Calculated properties

r2SCAN+D3(BJ)-ATM run on Ga2TiZr2 (P4/mbm, no. 127) (remark: other calculations of this phase find no net moment) finished: magnetic moment per formula unit = 2.20 μB
PBE run on Cr2Te3 (R-3, no. 148) finished: magnetic moment per formula unit = 6.07 μB
r2SCAN+rVV10 run on OsSr4O6Cl (P-1, no. 2) finished: magnetic moment per formula unit = 0.00 μB
GAM run on NiFeCu2Co6 (Amm2, no. 38) (remark: another spin order may be lower) finished: magnetic moment per formula unit = 13.69 μB
r2SCAN run on TiHfN (Imma, no. 74) finished: magnetic moment per formula unit = 0.00 μB
r2SCANh run on NiCeC2 (Amm2, no. 38) finished: magnetic moment per formula unit = 1.27 μB
r2SCAN run on LiBe2AlO4 (P3m1) finished: magnetic moment per formula unit = 0.00 μB
PBEsol run on W2Mn3Au (P63/mmc) (remark: another spin order may be lower) finished: magnetic moment per formula unit = 1.36 μB
r2SCAN run on KBiO2 (C2/c) finished: magnetic moment per formula unit = 0.00 μB
r2SCAN run on Sr3SnSeS3 (R3m) finished: magnetic moment per formula unit = 0.00 μB
r2SCAN run on AlInS3 (C2/m, no. 12) finished: magnetic moment per formula unit = 0.00 μB
r2SCAN+rVV10 run on GaK3Se3 (P21/c, no. 14) finished: magnetic moment per formula unit = 0.00 μB